Calculations on Zr2Re3Os [P63/mmc] with r²SCAN yield a total magnetic moment of 0.00 μB/formula unit.
With GGA-PBEsol, we obtain for In$_2$CoF$_4$ [I4/mmm, No. 139] (remark: another spin order may be lower) a total magnetic moment of 3.00 μB/formula unit.
Calculations on Bi$_2$PdHfO$_6$ [P2$_1$/c, No. 14] with r²SCAN yield a total magnetic moment of 0.00 μB/formula unit.
With GGA-PBE, we obtain for Hf$_2$TaB$_6$ [P6/mmm, No. 191] a total magnetic moment of 0.00 μB/formula unit.
With r2SCAN+rVV10, we obtain for Rb$_2$TlInSe$_4$ [I$\bar{4}$2m, No. 121] a total magnetic moment of 0.00 μB/formula unit.
With r²SCAN, we obtain for CrPt2Sn [Fm-3m] (remark: not the ground state) a total magnetic moment of 3.95 μB/formula unit.
Calculations on K$_{14}$Cu$_{12}$O$_{13}$ [Pm$\bar{3}$m, No. 221] with r2SCAN+U yield a total magnetic moment of 0.00 μB/formula unit.
With r2SCAN+rVV10, we obtain for Cs$_2$SnI$_2$Cl$_2$ [Fmm2, No. 42] a total magnetic moment of 0.00 μB/formula unit.
With r2SCAN+rVV10, we obtain for Ba$_3$Pb$_2$(BO$_3$)$_3$Br [C222$_1$, No. 20] a total magnetic moment of 0.00 μB/formula unit.
With r²SCAN, we obtain for Cs$_2$NaTlF$_6$ [Fm$\bar{3}$m, No. 225] a total magnetic moment of 0.00 μB/formula unit.
With HSE06, we obtain for ZnBeGeSiN$_4$ [Pc, No. 7] a total magnetic moment of 0.00 μB/formula unit.
Calculations on Cr$_2$Se$_3$ [R$\bar{3}$, No. 148] with SCAN yield a total magnetic moment of 0.00 μB/formula unit.
With r²SCAN, we obtain for KFeS$_2$ [C2/c, No. 15] a total magnetic moment of 0.00 μB/formula unit.
Calculations on KFe$_7$O$_{11}$ [R$\bar{3}$m, No. 166] with r2SCAN+U yield a total magnetic moment of 10.00 μB/formula unit.
Calculations on CuHg$_2$GaSe$_4$ [I$\bar{4}$2m, No. 121] with HSE06 yield a total magnetic moment of 0.00 μB/formula unit.
With r²SCAN, we obtain for Y2Mn2CoNiGe4 [C222] (remark: another spin order may be lower) a total magnetic moment of 8.43 μB/formula unit.
Calculations on rock-salt CrN [Fm$\bar{3}$m, No. 225] with GGA-PBE (remark: not the ground state) yield a total magnetic moment of 2.43 μB/formula unit.
With r²SCAN, we obtain for fluorite-type AuIn$_2$ a total magnetic moment of 0.00 μB/formula unit.
Calculations on LaPtSi [I41md] with r²SCAN yield a total magnetic moment of 0.00 μB/formula unit.
Calculations on GeSb$_2$O$_5$ [C2/c, No. 15] with GGA-PBEsol yield a total magnetic moment of 0.00 μB/formula unit.
Calculations on (NS$_2$F$_4$)(AsF$_6$) [P1, No. 1] with r2SCAN+D4 yield a total magnetic moment of 0.00 μB/formula unit.
Calculations on Li$_5$RuO$_4$ [C2/m, No. 12] with GGA-PBEsol (remark: other calculations of this phase find no net moment) yield a total magnetic moment of 3.0 μB/formula unit.
Calculations on IrGe$_2$ [P2/m, No. 10] with r²SCAN yield a total magnetic moment of 0.00 μB/formula unit.
With r2SCAN+rVV10, we obtain for LiPbF$_3$ [P6$_3$mc, No. 186] a total magnetic moment of 0.00 μB/formula unit.